Computed values

Formula, Symmetry, Case, Functional, Result, experimental value
Ga3Al4P6As, R3m, +3.6% (0001) biaxial strain, DFT (PBEsol), calculated bandgap energy 1.05 eV, -
intermetallic Mn2TaAl, Fm-3m, -, r2SCAN meta-GGA, density of states at the Fermi level with spin-orbit coupling 0.54 per eV per atom; cohesive energy with SOC 4.61 eV atom⁻¹, -
Mn3TeS8, R-3m, -, r2SCAN+rVV10, formation energy from the elements -0.54 eV atom⁻¹, -
titanium cadmium boride (Ti3Cd2B4), P-3m1, -, r2SCAN meta-GGA, total magnetic moment per atom 0.00 μ_B/atom, -
Hg2Zn5S6Se, P1, "neutral vacant mercury site (VHg) (next to 2 S and 2 Se), 28-atom host supercell, chemical potentials taken from the elemental phases", r2SCAN meta-GGA, defect formation enthalpy ΔH_f 2.14 eV, -
CsCl-type TiIr, -, -, PBEsol+DMFT, highest long-lived on-site d-electron moment in the paramagnetic (PM) phase 0.176 Bohr magnetons; largest equal-time local magnetic moment of any d shell 1.585 Bohr magnetons; quasiparticle mass enhancement factor m*/m_b 1.113, -
ferroelectric LiNbO3, R3c, W on Nb's site, r2SCAN with HSE06 band edges, no-phonon line energy for hole trapping by the defect in charge state 0 4.24 eV; relaxation energy for hole capture in charge state 0 0.64 eV; average phonon energy for hole capture in charge state 0 64 meV; lower limit on the Huang–Rhys factor for hole capture by a center of charge 0 10.0; classical hole capture barrier from the configuration coordinate diagram (initial charge 0) 5.11 eV; photoluminescence peak energy for radiative recombination of a valence-band hole with the defect in charge state 0 3.61 eV, -
palladium platinum silicide (PdPtSi), P4/nmm, -, DFT (PBEsol), a-axis length 3.782 Å; unit-cell edge length c 6.196 Å; D_calc 12.35 g cm⁻³; mean nearest-neighbor separation 2.345 Å; mean separation ⟨d⟩ between silicon and its 9 closest neighbors 2.583 Å, -
magnesium vanadium oxide (MgV8O20), Pm, -, r2SCAN+U+rVV10, 1D u_rms(Mg) at 0 K 0.057 Å; 1D u_rms(V) at 0 K 0.041 Å; 1D u_rms(O) at 0 K 0.063 Å, -
tungsten titanium oxide (WTiO4), Pnna, -, CHGNet 0.3.0 (machine-learned potential), incompressibility 175 GPa, -
ilmenite-type zinc metasilicate, -, -, r2SCAN meta-GGA, distance to the convex hull 115 meV atom⁻¹; cohesive energy 5.31 eV atom⁻¹; D_calc 5.24 g cm⁻³, "density 5.253 g/cm³ (ilmenite, X-ray density, powder X-ray diffraction)"
cesium potassium lutetium chloride (Cs2KLuCl6), Fm-3m, -, MACE-MPA-0 (machine-learned potential), cell volume per atom 35.5 Å³ per atom, -